{"formula": "Hf2SnSe6", "sg": "R-3, #148", "xc": "LDA", "cell volume V (hexagonal axes) [Å³]": 648.4, "number of atoms in the cell": 27, "volume per atom [Å³]": 24.02}
{"formula": "RbKHgP", "sg": "P63mc", "xc": "PBEsol", "cell volume V [Å³]": 242.4, "number of formula units Z": 2, "volume per atom [Å³]": 30.30}
{"formula": "LuInP2O8", "sg": "I-4m2, #119", "xc": "LAK", "cell volume V [Å³]": 273.8, "number of atoms in the cell": 24}
{"formula": "Ga2NP", "sg": "P-4m2, #115", "xc": "PBE", "cell volume V (Z = 1) [Å³]": 63.89}
{"formula": "Al5Se8", "sg": "F-43m, #216", "xc": "PET-OMat-S (machine-learned potential)", "cell volume V [Å³]": 1165, "number of atoms in the cell": 52}
{"formula": "Ni3NbO6", "sg": "P-3m1, #164", "xc": "r2SCAN+U", "cell volume V (Z = 1) [Å³]": 109.3, "volume per atom [Å³]": 10.93}
{"formula": "CaSbO2Cl", "sg": "P2_1/m, #11", "xc": "SevenNet-0 (machine-learned potential)", "cell volume V [Å³]": 197.0, "number of atoms in the cell": 10}
{"formula": "AlCr2Te4", "sg": "Fd-3m, #227", "xc": "r2SCAN", "cell volume V [Å³]": 1533, "number of formula units Z": 8}
{"formula": "Er2Fe17C3", "sg": "R-3m, #166", "xc": "PBE", "cell volume V (hexagonal axes, 66 atoms) [Å³]": 796.0}
{"formula": "CsNaTeBr4Cl2", "sg": "C2, #5", "xc": "HSE12", "cell volume V (Z = 2) [Å³]": 728.3}
{"formula": "Ca3LaGdTh3Br24", "sg": "Pm, #6", "xc": "r2SCAN+rVV10", "cell volume V (32 atoms) [Å³]": 942.7}
{"formula": "MoSeTe", "sg": "P-3m1, #164", "xc": "PBE+D3(BJ)", "cell volume V [Å³]": 130.6, "number of formula units Z": 2}